DFT results

Crystal & Symmetry & System & Functional & Result \\
\hline
RbSrBiBr6 & P-31c & - & r²SCAN+rVV10 & nearest neighbours (Bi–Br) 2.87 Å; nearest neighbours (Sr–Br) 3.04 Å; nearest neighbours (Rb–Br) 3.38 Å \\
Nb2GaC MAX phase & P63/mmc & Ge substituting for Ga, 1 in 8 & r2SCAN & substitution energy 0.13 eV \\